DFT results

## cubic Ir1 Lu2 Rh1 in No. 225
r²SCAN results
permittivity at 633 nm (ε1): -10
permittivity at 633 nm (ε2): 11

## Pb2Cd2STe3 in C2/m
GGA-PBEsol results
formation energy: -0.32 eV/atom

## orthorhombic Mg2 Pb1 in No. 62
r²SCAN results
states at Fermi level with spin-orbit coupling: 0.23 per eV per atom

## CsGaZrBr6 in P-31c
r²SCAN+rVV10 results
field gradient Vzz (Br): 11.4 ×10²¹ V/m²
field gradient's asymmetry (Br): 0.86
quadrupole coupling size (Br): 84.8 MHz
highest NQR line (Br): 47.3 MHz

## cubic Al1 Mn1 Ni1 Ru1 in No. 216
WC results
density of states within about 0.2 eV of the Fermi level: 0.654 states/eV per atom
mean Fermi velocity: 1.559 10⁵ m/s
spin polarisation near the Fermi level: 73.22 %
largest spin moment on one atom: 3.034 μB

## orthorhombic Au2 Nb1 Ni3 in No. 65
r²SCAN results
permittivity at 633 nm (ε1): 4.7
permittivity at 633 nm (ε2): 34

## tetragonal Co3 Ga1 Sc4 in No. 123
r²SCAN results
interband ε2 (3 eV): 17
interband ε2 (5 eV): 8.5

## monoclinic C$_9$H$_9$CrNO$_7$ in No. 9
r²SCAN+rVV10 results
electrons per atom (filled shells, C 2p): 2.3
band centre from the valence band top (filled shells, C 2p): -5.67 eV
electrons per atom (filled shells, O 2p): 4.4
band centre from the valence band top (filled shells, O 2p): -5.85 eV

## C15 DyAl$_2$
r²SCAN results
field gradient Vzz (Dy): 0.00 ×10²¹ V/m²
field gradient Vzz (Al): 1.17 ×10²¹ V/m²
field gradient's asymmetry (Al): 0.00
quadrupole coupling size (Al): 4.15 MHz
highest NQR line (Al): 1.24 MHz

## tetragonal As2 Ca1 Y2 in No. 127
r²SCAN results
sunlight absorbed by an opaque piece: 61 %
daylight through a 10 nm film: 38 %
width of hyperbolic range: 0.00 eV
mean interband ε2 from 800 to 2500 nm: 15

## monoclinic Pd2 Ta1 Te3 in No. 11
HSE06 results
calculated band gap: 0.00 eV

## tetragonal Bi2 Br1 O4 Tb1 in No. 123, vacancy on the bromine sublattice (VBr), in the growth that favours it most
r²SCAN with HSE06 band edges results
formation energy with Fermi level at valence band top (charge +1): -1.68 eV
formation energy with Fermi level at valence band top (charge 0): 0.59 eV

## rhombohedral As1 Hg1 Sb1 in No. 160
OFR2 results
density of states within about 0.4 eV of the Fermi level: 0.302 states/eV per atom

## orthorhombic F8 Pb2 Zr1 in No. 62
r²SCAN results
formation energy: -3.27 eV/atom

## SrGa$_4$(101) (I4/mmm) on RbErO$_2$(0001) (R$\bar{3}$m)
r²SCAN+rVV10 results
remark: this method failed a lab check: work of separation
work of separation: 0.432 J/m²

## In4AlP5 in I-4m2
PET-OMAD-S (machine-learned potential) results
bulk modulus: 68 GPa